r²SCAN run on La2AuZn3Al4 [P-4m2] finished: ρλ along the worst axis = 20.7 ×10⁻¹⁶ Ω m²
r²SCAN run on Zr2P [Pnma] finished: ρλ along the worst axis = 24.1 ×10⁻¹⁶ Ω m²